r2SCAN+rVV10 gives Pm-3m LaPb3(100) on I-42d SiO2(001) a shortest interfacial contact distance of 2.20 Å and an interfacial dipole of -2.84 eV.
r2SCAN with HSE06 band edges gives Ti on Ta's site in Li4TaNb3O12 [R3] (in the growth that favours it most) a defect formation enthalpy with the Fermi energy at midgap of 0.47 eV.